{"formula": "LaPt2AlSi", "sg": "P4/nmm", "xc": "r2SCAN meta-GGA", "interband ε2 (3 eV)": 9.1, "interband ε2 (5 eV)": 8.5}
{"formula": "ZrNb7", "sg": "P4/mmm", "xc": "r2SCAN meta-GGA", "shear modulus [GPa]": 12, "Young's modulus [GPa]": 34}
{"formula": "HgZn3STe3", "sg": "Amm2", "xc": "DFT (PBEsol)", "lowest optical phonon at the zone centre (negative if imaginary) [cm⁻¹]": 27.71}
{"formula": "ScBiS3", "sg": "P21/m", "case": "(100) surface, 18.3 Å film", "xc": "HISS+SOC", "calculated smallest direct gap [eV]": 1.533}
{"formula": "Tl3Cu2HgF9", "sg": "P-3m1", "xc": "HSE06 hybrid DFT", "calculated least direct gap [eV]": 3.04}
{"formula": "CrV2O3F3", "sg": "Pmn21", "xc": "r2SCAN+U", "volume [Å³ per atom]": 11}
{"formula": "Ce2YSc3P6", "sg": "C2/m", "xc": "r2SCAN meta-GGA", "volume [Å³ per atom]": 22}
{"formula": "KTaP2O6(P2O7)", "sg": "P2_12_12_1", "xc": "r2SCAN meta-GGA", "mean Bader charge (K) [e]": 0.90, "mean Bader charge (Ta) [e]": 3.18, "mean Bader charge (P) [e]": 3.88, "mean Bader charge (O) [e]": -1.51}